DFT (r2SCAN) run on InGaAs2 (space group P-4m2), Sb migration by the vacancy mechanism, ordered zinc-blende, on As's site, paired with a vacancy of As, charge +1 finished: migration barrier (in all three dimensions) = 2.64 eV, top of the highest hop in which the guest moves = 2.49 eV
hybrid DFT (HSE06) run on ZnO (space group P63mc), Ti migration by the vacancy mechanism, wurtzite, on Zn's site, paired with a vacancy of Zn, charge 0 finished: migration barrier (within the (0 0 1) plane) = 1.58 eV, top of the highest hop in which the guest moves = 1.58 eV
RPA+ on r2SCAN's orbitals run on SiGe, Au migration by the interstitial mechanism, ordered zinc-blende, charge -1 (remark: r2SCAN's gap at that k-point is only 0.16 eV in one structure, and the RPA is unsure at small gaps; r2SCAN's own value at that k-point differs by 0.31 eV from that with the cell's usual sampling, so the defect's levels disperse or its state differs) finished: migration barrier (in all three dimensions) = 0.67 eV
DFT (r2SCAN) run on SiC, Fe migration by the interstitial mechanism, 4H, charge +2 (remark: At the highest saddle the closed shell isn't the lowest electronic state; If the spin changes on the way, to 4 unpaired electrons, the barrier in r2SCAN could be as low as 2.48 eV; If the spin changes on the way, to 4 unpaired electrons, the barrier in HSE06 could be as low as 2.27 eV; If the spin changes on the way, to 2 unpaired electrons, the barrier in r2SCAN in the smaller cell could be as low as 2.63 eV; this method missed its lab check) finished: migration barrier (within the (0 0 1) plane) = 3.13 eV
DFT (r2SCAN) run on zincblende ZnS (space group F-43m), vacancy-assisted diffusion of substitutional Na on Zn sites, triply negative (remark: The guest and the vacancy have formal charges of one sign, so they may repel, and be kept together only by the definition; In r2SCAN a form with the empty site further from the guest, or the host further rearranged, lies up to 0.3 eV below the lowest compact form; The r2SCAN search in 216 sites also met a path whose top is at only about 0.9 eV) finished: migration barrier (in all three dimensions) = 1.32 eV, top of the highest hop in which the guest moves = 0.20 eV
hybrid DFT (HSE06) run on Si2N2O (space group Cmc21), Zr migration by the interstitial mechanism, orthorhombic, charge +2, unpaired electrons: 2 finished: migration barrier (along [0 0 1]) = 1.30 eV